Calculated properties

r2SCAN predicts that interstitial Cl in ScNi4Ge2 [P42/mnm] has a binding energy of one added Cl atom of -2.32 eV, a volume that one added Cl atom takes up of 18.0 Å³ and a change of the cell's net moment with one Cl atom added of 0.00 μB.